First-principles data

Task: estimate the r2SCAN result for FeZrF$_6$ (R$\bar{3}$).
Answer: unit cell volume (hexagonal axes, Z = 3) 371.3 Å³

Q: What does r2SCAN give for Sc2VRh5B2 (P4/mbm)?
A: The unit cell volume is 265.0 Å³ and the number of formula units Z is 2.

Q: What does HSE06+D3(BJ) give for 1T-hafnium disulfide?
A: The unit cell volume is 62.77 Å³ and the number of atoms in the cell is 3.

Q: What does r²SCAN+rVV10 give for ordered In$_{0.5}$Ga$_{0.5}$As$_{0.75}$Sb$_{0.25}$ (P3m1)?
A: The unit cell volume (8 atoms) is 215.2 Å³.

Q: What does PBEsol give for Zr3Al (Pm-3n)?
A: The unit cell volume is 164.4 Å³ and the number of atoms in the cell is 8.

Q: What does PBEsol give for Co<sub>3</sub>Ir<sub>3</sub>MoTi (P-4m2, No. 115)?
A: The unit cell volume (8 atoms) is 102.0 Å³.

Task: estimate the r2SCAN result for ZrTi2Co3Cu6 (Fmmm).
Answer: unit cell volume 597.3 Å³ and number of formula units Z 4

Q: What does r2SCAN give for Heusler TiCo2Sn (Fm-3m)?
A: The unit cell volume (16 atoms) is 222.2 Å³ and the volume per atom is 13.88 Å³.

Task: estimate the PBEsol result for CdSb2PbO6 (R3).
Answer: unit cell volume (hexagonal axes) 471.5 Å³ and number of formula units Z 3

Q: What does PET-OMat-S (machine-learned potential) give for InGa$_4$N$_2$As$_3$ (R3m)?
A: The unit cell volume (hexagonal axes) is 588.8 Å³ and the number of formula units Z is 3.

Task: estimate the r²SCAN+SOC result for AlRu$_2$B$_2$ (P4/mbm).
Answer: unit cell volume 102.2 Å³ and number of atoms in the cell 10

Q: What does HSE06 give for Ta$_2$VMo (Fm$\bar{3}$m)?
A: The unit cell volume is 257.6 Å³ and the number of formula units Z is 4.